Calculated properties

PET-OMAD-S (machine-learned potential) predicts that MgAg2GeTe4 [C2] has a conventional cell volume of 499.0 Å³ and a number of formula units Z of 2.